Zr4In2N (space group I41/amd) by r²SCAN → cell volume (Z = 4) 547.7 Å³
L12 SnPt₃ (space group Pm-3m, No. 221) by TM → cell volume 64.31 Å³, number of formula units Z 1, volume per atom 16.08 Å³
Y₄Au₂O (space group P2₁/m, No. 11) by r²SCAN → cell volume 342.9 Å³, number of atoms in the cell 14
CoNiAl2 (space group Pmc21) by r²SCAN → cell volume (Z = 2) 94.67 Å³
ilmenite-type SnMnO₃ (space group R-3, No. 148) by LDA (remark: not the ground state) → cell volume (hexagonal axes) 350.8 Å³, number of atoms in the cell 30
Ti₇Mn₈In (space group Pm-3m, No. 221) by r²SCAN → cell volume (16 atoms) 241.4 Å³
C₂N₂Te₃ (space group Pnma, No. 62) by rVV10 → cell volume (28 atoms) 714.1 Å³
Mn₃BeSe₄ (space group P-43m, No. 215) by GGA-PBEsol (remark: not the ground state) → cell volume 180.7 Å³, number of formula units Z 1, volume per atom 22.59 Å³
Cd₂PbSSeTe (space group I4mm, No. 107) by LDA → cell volume (Z = 2) 288.4 Å³, volume per atom 24.03 Å³
Ba10MgCd (space group I4/mmm) by HSE → cell volume (24 atoms) 1411 Å³, volume per atom 58.79 Å³
ZnSiN2 (space group P3m1) by SevenNet-l3i5 (machine-learned potential) → cell volume 43.14 Å³, number of atoms in the cell 4
PtAu (space group P-6m2, No. 187) by r²SCAN → cell volume 33.18 Å³, number of formula units Z 1
FeNi₂ (space group P-62m, No. 189) by PET-OMat-S (machine-learned potential) → cell volume 100.4 Å³, number of formula units Z 3
In₆AlSb₇ (space group I-4m2, No. 119) by GGA-PBEsol → cell volume (Z = 2) 946.2 Å³
Ga7AlP8 (space group F-43m) by r2SCAN+rVV10 → cell volume 1288 Å³, number of formula units Z 4
frankdicksonite (barium fluoride) by PET-OMAD-S+D3(BJ) (machine-learned potential) → cell volume (12 atoms) 228.9 Å³
Hf₂Mo₃C₄ (space group C2/m, No. 12) by GGA-PBEsol → cell volume (Z = 2) 215.8 Å³
CoRuP₂ (space group Pmn2₁, No. 31) by r²SCAN → cell volume 99.76 Å³, number of atoms in the cell 8
BaMoFeP₂ (space group I-4m2, No. 119) by SevenNet-l3i5 (machine-learned potential) → cell volume (Z = 2) 204.8 Å³
Hf₅VC₄ (space group P-3m1, No. 164) by GGA-PBEsol → cell volume 140.8 Å³, number of atoms in the cell 10
Ag₃Cu₃Ga₂ (space group Pmmm, No. 47) by r²SCAN → cell volume (8 atoms) 116.6 Å³, volume per atom 14.57 Å³
titanium monosilicide (space group P2₁/m, No. 11) by r²SCAN → cell volume 59.01 Å³, number of atoms in the cell 4
MgCdZn2O4 (space group P1) by MACE-MPA-0 (machine-learned potential) → cell volume 336.7 Å³, number of atoms in the cell 24, volume per atom 14.03 Å³
NaAlGe (space group P4/nmm, No. 129) by r2SCAN+D3 → cell volume (Z = 2) 123.4 Å³
ZrIrFe (space group Imma, No. 74) by MACE-MPA-0 (machine-learned potential) → cell volume (12 atoms) 191.8 Å³
rhombohedral perovskite LaCuO₃ by MACE-MPA-0 (machine-learned potential) → cell volume (hexagonal axes) 355.1 Å³, number of atoms in the cell 30, volume per atom 11.84 Å³
Pb₂VO₂(SeO₃)₂Cl (space group P2₁, No. 4) by MS2 → cell volume 442.1 Å³, number of atoms in the cell 28, volume per atom 15.79 Å³
AuSn₃ (space group Pm-3m, No. 221) by PBEsol+D3 → cell volume (4 atoms) 92.73 Å³
Zn3Hg2S4Te (space group Imm2) by r²SCAN → cell volume 473.0 Å³, number of formula units Z 2
CdZnS₂ (space group Pmn2₁, No. 31) by Stillinger-Weber (force field) → cell volume 177.6 Å³, number of formula units Z 2
NaLiZnS2 (space group P3m1) by r2SCAN+rVV10 → cell volume 89.55 Å³, number of formula units Z 1
LiTlCl₂ (space group Cmcm, No. 63) by GGA-PBEsol → cell volume (Z = 4) 396.3 Å³